Simulation summary

- GdHfRh2 [Fm-3m]: DFT (r2SCAN) (remark: the magnetic order is undecided) magnetic moment 7.09 μB/formula unit
- tetragonal MnFePtNi9 [P4mm, #99]: LDA (VWN) (remark: another spin order may be lower) magnetic moment 10.93 μB/formula unit
- tetragonal Na4FeOF4 [I4/mmm, #139]: DFT (r2SCAN) magnetic moment 0.00 μB/formula unit
- Fe2Be3B [P63/mmc]: DFT (r2SCAN) magnetic moment 4.66 μB/formula unit
- monoclinic LiTi4Si4 [C2/m, #12]: DFT (r2SCAN) magnetic moment 0.00 μB/formula unit
- monoclinic CoNi [C2/m, #12]: DFT-PBEsol magnetic moment 2.30 μB/formula unit
- L12 CrPd3 [Pm-3m, #221]: WC magnetic moment 0.00 μB/formula unit
- orthorhombic Ba2Te3Cl [Cmmm, #65]: r²SCAN+rVV10 magnetic moment 0.00 μB/formula unit
- paraelectric LiNbO3: r²SCAN+rVV10 magnetic moment 0.00 μB/formula unit
- orthorhombic Ni3PdPt6B [Cmcm, #63]: DFT (r2SCAN) magnetic moment 4.25 μB/formula unit
- cubic NaLiH3 [Pm-3m, #221]: DFT (r2SCAN) magnetic moment 0.00 μB/formula unit
- LiMnSeTe [Cm]: DFT-PBEsol magnetic moment 0.00 μB/formula unit
- triclinic Cr2XeF10 [P-1, #2]: r²SCAN+U+rVV10 (remark: the magnetic order is undecided) magnetic moment 2.00 μB/formula unit
- orthorhombic Fe3PdB2 [Fmm2, #42]: PBEsol+SOC magnetic moment 6.57 μB/formula unit
- monoclinic CsHgSbTe3 [Cc, #9]: r²SCAN+rVV10 magnetic moment 0.00 μB/formula unit
- triclinic LaNi4(AsO3)(AsO5)(AsO4) [P1, #1]: r²SCAN+U+rVV10 magnetic moment 0.00 μB/formula unit
- orthorhombic CsRb2TaTe4 [Pnma, #62]: r²SCAN+rVV10 magnetic moment 0.00 μB/formula unit
- orthorhombic Tl2ThTe3 [Pnma, #62]: r²SCAN+rVV10 magnetic moment 0.00 μB/formula unit
- tetragonal Cs2KNbF6 [I4/mmm, #139]: DFT (r2SCAN) (remark: the magnetic order is undecided) magnetic moment 2.0 μB/formula unit
- orthorhombic Mg2Au [Pnma, #62]: DFT (r2SCAN) magnetic moment 0.00 μB/formula unit
- monoclinic CrTiNb10Te16 [Pm, #6]: DFT (r2SCAN) (remark: the magnetic order is undecided) magnetic moment 2.65 μB/formula unit
- Ti8V3CrIr4 [Pm-3m]: LAK (remark: another spin order may be lower) magnetic moment 6.81 μB/formula unit
- orthorhombic KAgTe [Pnma, #62]: r²SCAN+rVV10 magnetic moment 0.00 μB/formula unit
- monoclinic Ag2NiMn2S6 [C2/m, #12]: DFT (r2SCAN) magnetic moment 0.00 μB/formula unit
- inverse spinel MgGa2O4 [Imma, #74]: DFT (r2SCAN) magnetic moment 0.00 μB/formula unit
- orthorhombic MnFeAl2 [Cmcm, #63]: DFT-PBEsol (remark: another spin order may be lower) magnetic moment 2.62 μB/formula unit
- Hf2Co3Ni [R-3m]: DFT (r2SCAN) magnetic moment 3.26 μB/formula unit
- rhombohedral Al3O3N [R-3m, #166]: DFT (r2SCAN) magnetic moment 0.00 μB/formula unit
- rhombohedral Mg3P2 [R-3c, #167]: r²SCAN+rVV10 magnetic moment 0.00 μB/formula unit
- monoclinic NaFeSn2O6 [C2/c, #15]: optB88-vdW (remark: not the ground state) magnetic moment 5.0 μB/formula unit
- monoclinic PbGd2Si2S8 [Cc, #9]: DFT (r2SCAN) magnetic moment 0.00 μB/formula unit
- tetragonal Y2CuO2 [I4/mmm, #139]: DFT-PBEsol magnetic moment 0.00 μB/formula unit